We ran DFT-r2SCAN on trigonal GaAl3AsSb3 in P3m1, trigonal (-1.2% strain applied along the [0001] axis) and found that its lowest q = 0 optical phonon frequency ν_opt (minus sign if imaginary) is 43.50 cm⁻¹.
We ran DFT-PBEsol on tetragonal InAlP2 in P-4m2, tetragonal (0.5 GPa) and found that its lowest q = 0 optical phonon frequency ν_opt (minus sign if imaginary) is 59.10 cm⁻¹.
When Cu3VSe3Te in R3m (on the lattice of Cu3VS3Te) is calculated with DFT-PBEsol, the lowest q = 0 optical phonon frequency ν_opt (minus sign if imaginary) is 64.16 cm⁻¹.
When Pt3Au2 in R-3m (+4.5% shear strain between [11-20] and [0001]) is calculated with MACE-MPA-0 (machine-learned potential), the lowest q = 0 optical phonon frequency ν_opt (minus sign if imaginary) is 27.37 cm⁻¹.
When Ga3AlNAs3 in Pm (+0.5% biaxial strain in the (001) plane) is calculated with GFN1-xTB (tight binding), the lowest q = 0 optical phonon frequency ν_opt (minus sign if imaginary) is 41.63 cm⁻¹.
We ran PET-MAD-S 1.6 (machine-learned potential) on rhombohedral Cd2Zn5Se7 in R3m, rhombohedral and found that its lowest q = 0 optical phonon frequency ν_opt (minus sign if imaginary) is 23.28 cm⁻¹, its average κL at 300 K is 6.027 W/m-K, its phonon thermal conductivity κph in the plane normal to c at 300 K is 6.784 W/m-K, its lattice thermal conductivity in the c direction at 300 K is 4.511 W/m-K and its average lattice thermal conductivity of the isotopically pure crystal at 300 K is 6.242 W/m-K.
When BeZn3Te4 in I-42m (-1% biaxial strain in the (001) plane) is calculated with DFT-PBEsol, the lowest q = 0 optical phonon frequency ν_opt (minus sign if imaginary) is 58.69 cm⁻¹, the average ε∞ is 8.630, the polarization-averaged long-wavelength refractive index is 2.938 and the Δn (ne − no) is 0.008.
When orthorhombic Hf2ZrN in Cmmm, orthorhombic is calculated with MACE-MPA-0 (machine-learned potential), the lowest q = 0 optical phonon frequency ν_opt (minus sign if imaginary) is 77.70 cm⁻¹.
We ran DFT-HSE06 on tetragonal Ti2Ag in I4/mmm, tetragonal and found that its lowest q = 0 optical phonon frequency ν_opt (minus sign if imaginary) is 127.5 cm⁻¹.
We ran DFT-PBEsol on Heusler Co2MnSb (3 GPa) and found that its lowest q = 0 optical phonon frequency ν_opt (minus sign if imaginary) is 205.7 cm⁻¹.
When tetragonal In2Al3As5 in I-4m2, tetragonal (2 GPa) is calculated with DFT-HSE06, the lowest q = 0 optical phonon frequency ν_opt (minus sign if imaginary) is 50.29 cm⁻¹.
We ran DFT-r2SCAN on TaCoPtZn in I-4m2 and found that its lowest q = 0 optical phonon frequency ν_opt (minus sign if imaginary) is 136.2 cm⁻¹.